Calculated properties

NiInNbSe3 in P21/m; DFT-r2SCAN; magnitude of the In quadrupole coupling constant 92.8 MHz; highest pure quadrupole resonance frequency of indium 14.3 MHz; electric field gradient (EFG) Vzz at niobium nuclei -5.11 ×10²¹ V/m²; asymmetry parameter of the electric field gradient at Nb 0.58; magnitude of the Nb quadrupole coupling constant 39.5 MHz; highest pure quadrupole resonance frequency of niobium 6.40 MHz
La6OsI10 in P-1; r2SCAN+rVV10; mean La Bader volume 24.5 Å³; mean Os Bader volume 39.1 Å³; mean I Bader volume 51.5 Å³
Li16Ta2ON8 in R-3; DFT-r2SCAN; volume per atom 9.5 Å³/atom
zeta phase FeZn13, under biaxial strain of +2.4% in the (001) plane; DFT-PBEsol; density of states N(E) averaged over approximately EF ± 0.4 eV 0.286 states/eV per atom; mean in-plane stress (negative in compression) 3.968 GPa